First-principles data

When tetragonal HfRhCu₂ (I4/mmm) is calculated with DFT-r2SCAN, the EFG tensor eigenvalue Vzz for Cu is -1.89 ×10²¹ V/m², the (Vxx − Vyy)/Vzz at the Cu site is 0.00, the absolute value of the nuclear quadrupole coupling constant of copper is 10.0 MHz and the maximum copper nuclear quadrupole resonance (NQR) frequency is 5.02 MHz.
When Cd3Ga2Ge3O12 (Ia-3d) is calculated with DFT-r2SCAN, the E_f is -1.79 eV atom⁻¹.
We ran DFT (LDA) on triclinic Cs₃RbTlBr₅ (P1) and found that its computed energy band gap is 3.65 eV.
Measurements on Pt on SiO2 (amorphous) find a Schottky barrier for electrons of 4.3 eV (film, 300 K, photoelectric threshold, metal into oxide, internal photoemission). When Pt(111) on SiO2(001) (α-cristobalite structure) is calculated with r2SCAN+rVV10 with HSE06 band edges, the Schottky barrier height for electrons is 4.14 eV.